Task: estimate the r2SCAN result for Pd₂GdO₄ (I4₁/a).
Answer: Gd 5d partial density of states at the Fermi level per eV per Gd atom 0.042, Gd 4f partial density of states at the Fermi level per eV per Gd atom 0.029, Pd 4d partial density of states at the Fermi level per eV per Pd atom 0.79 and O 2p partial density of states at the Fermi level per eV per O atom 0.35

Q: What does rev-vdW-DF2 give for Al2B2N3As (Imm2)?
A: The calculated lowest direct bandgap is 1.306 eV.

Q: What does SOGGA give for CsIrS2 (R-3m)?
A: The lowest optical phonon frequency at Γ (imaginary shown as negative) is 66.74 cm^-1, the average ε∞ is 9.944 and the directionally averaged long-wavelength refractive index is 3.153.

Q: What does TM give for CoN (F4̄3m) (under uniaxial strain of -1.5% in the [110] direction)?
A: The density of states N(E) averaged over approximately EF ± 0.2 eV is 0.743 states/eV per atom, the Fermi-surface average of vF is 4.797 10⁵ m/s, the energy relative to the unstrained structure is 0.793 meV atom⁻¹ and the uniaxial tensile stress (negative in compression) is -1.905 GPa.